{"compound": "PdSnS2", "space_group": "R-3m", "method": "GGA-PBEsol", "elastic Debye temperature [K]": 277.6}
{"compound": "InGa6As5P2", "space_group": "Imm2", "method": "PET-MAD-S 1.6 (machine-learned potential)", "elastic Debye temperature [K]": 329.0}
{"compound": "Zn2Ge2Bi3As", "space_group": "C2", "method": "GGA-PBEsol", "elastic Debye temperature [K]": 188.0}
{"compound": "rhombohedral Ge2PdY", "space_group": "R-3m", "method": "GGA-PBEsol", "elastic Debye temperature [K]": 278.0}
{"compound": "tetragonal NiPdSi2", "space_group": "P4/mmm", "method": "GGA-PBEsol", "remark": "doubtful: it relaxed to a cell whose proportions differ from the given one's by over 8%", "elastic Debye temperature [K]": 218.8}